r2SCAN run on BaTiV2O8 in P-3m1, neutral Ba vacancy, Ba-rich finished: net moment change = 0.0 μB
r2SCAN run on Al2CuF2O7Si2 in Pnma, neutral silicon vacancy defect, Si-rich limit finished: net moment change = 0.0 μB
r2SCAN run on karrooite (MgTi2O5) in Cmcm, neutral Ti vacancy, Ti-rich finished: net moment change = 0.0 μB
r2SCAN+U run on alpha-chromium phosphate, neutral oxygen vacancy defect, 16j site at (0.22, 0.14, 0.56), O-rich conditions finished: net moment change = 0.0 μB
r2SCAN+U run on wolframite-type MnMoO4 in P2/c, neutral Mn vacancy, Mn-rich finished: net moment change = 7 μB
r2SCAN+U run on Cs4KLiFe2F12 in R-3m, neutral Fe vacancy, Fe-rich (remark: ends as Li on Fe's site beside a vacancy of Li) finished: net moment change = 2 μB